Calculated properties

PET-OMat-S (machine-learned potential) gives Cu<sub>2</sub>B<sub>2</sub>Te<sub>3</sub>S [#5] a modulus of rigidity (Hill average) of 43.31 GPa, a VRH Young's modulus of 109.3 GPa, a Poisson's ratio (Voigt–Reuss–Hill average) of 0.262, an aggregate compressional wave velocity V<sub>P</sub> of 4.760 km/s, a speed of sound (shear waves, polycrystal) of 2.704 km/s and a θ<sub>D</sub> from elastic constants of 331.1 K.

r2SCAN+U+rVV10 gives C<sub>10</sub>H<sub>22</sub>CoN<sub>4</sub>O<sub>16</sub>P<sub>4</sub> [#2] a mean Co spin magnetic moment including the spin polarization it induces of 3 μB.